Calculated properties

PET-OMAD, harmonic (on a structure that the potential relaxed and DFT didn't) run on orthorhombic Na₂PdTe [Cmcm], element: Na finished: ratio of the lowest phonon gap's upper edge to its lower (1 if there is no gap) by a learned potential = 1, zero-point energy by a learned potential = 21.8 meV per atom, vibrational entropy at 298 K by a learned potential = 171.2 J/(mol K), harmonic heat capacity at 298 K by a learned potential = 96.8 J/(mol K), mean frequency of Na's vibrations by a learned potential = 133 cm⁻¹, root-mean-square displacement of Na along one axis at 298 K by a learned potential = 0.176 Å
PET-OMAD, harmonic (on a structure that the potential relaxed and DFT didn't) run on Ni3Tl2S2 [R-3m], element: Ni finished: ratio of the lowest phonon gap's upper edge to its lower (1 if there is no gap) by a learned potential = 1.38, zero-point energy by a learned potential = 32.4 meV per atom, vibrational entropy at 298 K by a learned potential = 253.4 J/(mol K), harmonic heat capacity at 298 K by a learned potential = 161.7 J/(mol K), mean frequency of Ni's vibrations by a learned potential = 168 cm⁻¹, root-mean-square displacement of Ni along one axis at 298 K by a learned potential = 0.103 Å
PET-MAD, harmonic (on a structure that the potential relaxed and DFT didn't) run on tetragonal Li₂BaCl₄ [I4̄2m] finished: ratio of the lowest phonon gap's upper edge to its lower (1 if there is no gap) by a learned potential = 1, zero-point energy by a learned potential = 30.1 meV per atom, vibrational entropy at 298 K by a learned potential = 250.6 J/(mol K), harmonic heat capacity at 298 K by a learned potential = 163.8 J/(mol K)
PET-OMat, harmonic, on a structure that the potential relaxed and DFT didn't run on hexagonal Ba₃CaMn₃O₉ [P6̄m2] finished: ratio of the lowest phonon gap's upper edge to its lower (1 if there is no gap) by a learned potential = 1, zero-point energy by a learned potential = 53.4 meV per atom, vibrational entropy at 298 K by a learned potential = 389 J/(mol K)